| Compound | Symmetry | Theory | Result |
|---|---|---|---|
| orthorhombic CsF5Pd2 | Imma | r2SCAN | Cs 5p orbital occupancy per atom 6.0; occupied Cs 5p band center relative to the valence band maximum -7.13 eV; Pd 4d orbital occupancy per atom 8.4; occupied Pd 4d band center relative to the valence band maximum -2.34 eV; F 2p orbital occupancy per atom 5.6; occupied F 2p band center relative to the valence band maximum -4.84 eV |
| orthorhombic Nb3Ru4Zr | Pmmm | r2SCAN | Zr 4d orbital occupancy per atom 2.9; normalized first moment of the occupied Zr 4d projected density of states about EF -3.35 eV; Nb 4d orbital occupancy per atom 4.0; normalized first moment of the occupied Nb 4d projected density of states about EF -3.40 eV; Ru 4d orbital occupancy per atom 7.3; normalized first moment of the occupied Ru 4d projected density of states about EF -3.36 eV |
| monoclinic O11Se2V2 | C2/c | r2SCAN | V 3d orbital occupancy per atom 2.9; occupied V 3d band center relative to the valence band maximum -3.08 eV; Se 4p orbital occupancy per atom 1.4; occupied Se 4p band center relative to the valence band maximum -5.49 eV; O 2p orbital occupancy per atom 4.7; occupied O 2p band center relative to the valence band maximum -2.27 eV |
| FePt4 | C2 | r2SCAN | Fe 3d orbital occupancy per atom 6.4; normalized first moment of the occupied Fe 3d projected density of states about EF -3.89 eV; Pt 5d orbital occupancy per atom 9.0; normalized first moment of the occupied Pt 5d projected density of states about EF -3.51 eV |
| hexagonal AlSn3Zr5 | P63/mcm | r2SCAN | Zr 4d orbital occupancy per atom 3.2; normalized first moment of the occupied Zr 4d projected density of states about EF -1.63 eV; Al 3p orbital occupancy per atom 2.1; normalized first moment of the occupied Al 3p projected density of states about EF -2.59 eV; Sn 5s orbital occupancy per atom 1.3; normalized first moment of the occupied Sn 5s projected density of states about EF -7.71 eV |
| triclinic CrCuF6 | P-1 | r2SCAN+U | Cu 3d orbital occupancy per atom 9.0; occupied Cu 3d band center relative to the valence band maximum -3.13 eV; Cr 3d orbital occupancy per atom 3.6; occupied Cr 3d band center relative to the valence band maximum -3.38 eV; F 2p orbital occupancy per atom 5.6; occupied F 2p band center relative to the valence band maximum -3.32 eV |
| tetragonal Ir2Ti5V | P-4m2 | r2SCAN | Ti 3d orbital occupancy per atom 2.9; normalized first moment of the occupied Ti 3d projected density of states about EF -1.55 eV; V 3d orbital occupancy per atom 3.9; normalized first moment of the occupied V 3d projected density of states about EF -1.45 eV; Ir 5d orbital occupancy per atom 7.9; normalized first moment of the occupied Ir 5d projected density of states about EF -3.26 eV |
| CsHg5Br11 | C2/m | r2SCAN+rVV10 | Cs 5p orbital occupancy per atom 6.0; occupied Cs 5p band center relative to the valence band maximum -6.40 eV; Hg 5d orbital occupancy per atom 9.9; occupied Hg 5d band center relative to the valence band maximum -5.60 eV; Br 4p orbital occupancy per atom 5.5; occupied Br 4p band center relative to the valence band maximum -1.37 eV |
| orthorhombic HfIr2Si | Cmcm | r2SCAN | Ir 5d orbital occupancy per atom 8.0; normalized first moment of the occupied Ir 5d projected density of states about EF -3.29 eV; Hf 5d orbital occupancy per atom 3.1; normalized first moment of the occupied Hf 5d projected density of states about EF -2.98 eV; Si 3p orbital occupancy per atom 2.8; normalized first moment of the occupied Si 3p projected density of states about EF -4.99 eV |
| tetragonal Ge3La2Rh4Zr | P-4m2 | r2SCAN | Rh 4d orbital occupancy per atom 8.3; normalized first moment of the occupied Rh 4d projected density of states about EF -2.82 eV; Ge 4s orbital occupancy per atom 1.3; normalized first moment of the occupied Ge 4s projected density of states about EF -9.24 eV; Ge 4p orbital occupancy per atom 2.8; normalized first moment of the occupied Ge 4p projected density of states about EF -3.33 eV |
| monoclinic Ag2NpS6Sc2 | C2/m | r2SCAN | S 3p orbital occupancy per atom 4.7; occupied S 3p band center relative to the valence band maximum -2.51 eV |
| triclinic C10H10Cl4CuN2S | P-1 | r2SCAN+rVV10 | C 2p orbital occupancy per atom 2.6; occupied C 2p band center relative to the valence band maximum -5.58 eV; S 3p orbital occupancy per atom 3.7; occupied S 3p band center relative to the valence band maximum -3.34 eV; Cl 3p orbital occupancy per atom 5.6; occupied Cl 3p band center relative to the valence band maximum -1.69 eV |
| Ni7Pt3 | C2/m | r2SCAN | Ni 3d orbital occupancy per atom 8.7; normalized first moment of the occupied Ni 3d projected density of states about EF -2.20 eV; Pt 5d orbital occupancy per atom 9.0; normalized first moment of the occupied Pt 5d projected density of states about EF -3.92 eV |
| monoclinic AgCe2NP2 | C2/m | r2SCAN | Ce 5d orbital occupancy per atom 1.9; normalized first moment of the occupied Ce 5d projected density of states about EF -3.19 eV; Ce 4f orbital occupancy per atom 1.1; normalized first moment of the occupied Ce 4f projected density of states about EF -0.96 eV; Ag 4d orbital occupancy per atom 9.7; normalized first moment of the occupied Ag 4d projected density of states about EF -5.47 eV |
| tetragonal AuBi2Pt7Sb2 | I4/mmm | r2SCAN | Pt 5d orbital occupancy per atom 9.1; normalized first moment of the occupied Pt 5d projected density of states about EF -3.24 eV; Au 5d orbital occupancy per atom 9.6; normalized first moment of the occupied Au 5d projected density of states about EF -4.34 eV; Bi 6s orbital occupancy per atom 1.9; normalized first moment of the occupied Bi 6s projected density of states about EF -11.05 eV |
| tetragonal AlCa2Ge4Ni3 | P-4m2 | r2SCAN | Ni 3d orbital occupancy per atom 8.9; normalized first moment of the occupied Ni 3d projected density of states about EF -1.99 eV; Al 3p orbital occupancy per atom 2.3; normalized first moment of the occupied Al 3p projected density of states about EF -4.46 eV; Ge 4s orbital occupancy per atom 1.5; normalized first moment of the occupied Ge 4s projected density of states about EF -8.93 eV |
| monoclinic FePtSc4 | C2/c | r2SCAN | Sc 3d orbital occupancy per atom 1.8; normalized first moment of the occupied Sc 3d projected density of states about EF -1.67 eV; Fe 3d orbital occupancy per atom 6.9; normalized first moment of the occupied Fe 3d projected density of states about EF -2.08 eV; Pt 5d orbital occupancy per atom 9.0; normalized first moment of the occupied Pt 5d projected density of states about EF -3.86 eV |
| triclinic In3Mg4Sn2 | P-1 | r2SCAN | In 5s orbital occupancy per atom 1.5; normalized first moment of the occupied In 5s projected density of states about EF -5.15 eV; In 5p orbital occupancy per atom 2.5; normalized first moment of the occupied In 5p projected density of states about EF -3.25 eV; Sn 5s orbital occupancy per atom 1.7; normalized first moment of the occupied Sn 5s projected density of states about EF -7.05 eV |
| hexagonal B6BrCs3H12S4 | P63mc | r2SCAN | Cs 5p orbital occupancy per atom 6.0; occupied Cs 5p band center relative to the valence band maximum -6.86 eV; B 2p orbital occupancy per atom 2.6; H 1s orbital occupancy per atom 1.0; occupied H 1s band center relative to the valence band maximum -3.30 eV; S 3p orbital occupancy per atom 4.2 |
| tetragonal GdLaO2Te | I4mm | r2SCAN | Gd 4f orbital occupancy per atom 7.1; occupied Gd 4f band center relative to the valence band maximum -4.49 eV; O 2p orbital occupancy per atom 4.7; occupied O 2p band center relative to the valence band maximum -3.59 eV; Te 5s orbital occupancy per atom 1.7; occupied Te 5s band center relative to the valence band maximum -10.13 eV |
| Na2YGaCl6 | R3 | r2SCAN+rVV10 | Y 4d orbital occupancy per atom 1.6; Ga 4s orbital occupancy per atom 1.9; occupied Ga 4s band center relative to the valence band maximum -2.38 eV; Ga 4p orbital occupancy per atom 0.8; Cl 3p orbital occupancy per atom 5.5; occupied Cl 3p band center relative to the valence band maximum -2.39 eV |
| Ce2Sm2C2I2Br3 | C2/m | r2SCAN+rVV10 | Ce 5d orbital occupancy per atom 1.8; normalized first moment of the occupied Ce 5d projected density of states about EF -3.43 eV; Ce 4f orbital occupancy per atom 1.2; normalized first moment of the occupied Ce 4f projected density of states about EF -0.56 eV; Sm 5d orbital occupancy per atom 2.1; normalized first moment of the occupied Sm 5d projected density of states about EF -3.74 eV |
| tetragonal CsK2O4Os | I-4m2 | r2SCAN | O 2p orbital occupancy per atom 4.9; occupied O 2p band center relative to the valence band maximum -3.70 eV |
| tetragonal IrSb2Ti4 | I4/mcm | r2SCAN | Ti 3d orbital occupancy per atom 2.9; normalized first moment of the occupied Ti 3d projected density of states about EF -1.86 eV; Ir 5d orbital occupancy per atom 7.9; normalized first moment of the occupied Ir 5d projected density of states about EF -3.85 eV; Sb 5s orbital occupancy per atom 1.6; normalized first moment of the occupied Sb 5s projected density of states about EF -9.91 eV |
| triclinic K2ZnCr4O14·2H2O | P-1 | r2SCAN | K 3p orbital occupancy per atom 6.0; occupied K 3p band center relative to the valence band maximum -10.54 eV; Zn 3d orbital occupancy per atom 9.9; occupied Zn 3d band center relative to the valence band maximum -3.64 eV; Cr 3d orbital occupancy per atom 3.9; occupied Cr 3d band center relative to the valence band maximum -3.51 eV |
| monoclinic Ag2Ga3Zn | C2/m | r2SCAN | Ga 4p orbital occupancy per atom 2.3; normalized first moment of the occupied Ga 4p projected density of states about EF -3.95 eV |
| trigonal Mn8MoRu3 | P3m1 | r2SCAN | Mo 4d orbital occupancy per atom 5.4; normalized first moment of the occupied Mo 4d projected density of states about EF -2.44 eV; Mn 3d orbital occupancy per atom 5.7; normalized first moment of the occupied Mn 3d projected density of states about EF -2.85 eV; Ru 4d orbital occupancy per atom 7.4; normalized first moment of the occupied Ru 4d projected density of states about EF -2.65 eV |
| monoclinic Cl3FrH2 | C2/c | r2SCAN+rVV10 | H 1s orbital occupancy per atom 0.5; occupied H 1s band center relative to the valence band maximum -4.80 eV; Cl 3p orbital occupancy per atom 5.5; occupied Cl 3p band center relative to the valence band maximum -1.31 eV |
| cubic CoGeNiTi | F-43m | r2SCAN | Ge 4s orbital occupancy per atom 1.4; normalized first moment of the occupied Ge 4s projected density of states about EF -10.46 eV; Ge 4p orbital occupancy per atom 3.3; normalized first moment of the occupied Ge 4p projected density of states about EF -4.79 eV |
| RhIr2Ga3 | P4/mmm | r2SCAN | Ga 4p orbital occupancy per atom 2.1; normalized first moment of the occupied Ga 4p projected density of states about EF -5.48 eV |
| monoclinic Cu2HfS3 | C2/m | r2SCAN | Cu 3d orbital occupancy per atom 9.7; occupied Cu 3d band center relative to the valence band maximum -2.30 eV; Hf 5d orbital occupancy per atom 2.8; S 3p orbital occupancy per atom 4.7; occupied S 3p band center relative to the valence band maximum -3.76 eV |
| Ag4Au7Ge | P-1 | r2SCAN | Ge 4p orbital occupancy per atom 2.9; normalized first moment of the occupied Ge 4p projected density of states about EF -4.00 eV |